Computed values

Formula & Space group & Method & Electronic density of states near the Fermi level (within about 0.4 eV) [states/eV per atom] \\
\hline
Au4Ag3Al & #123 & MS1 & 0.268 \\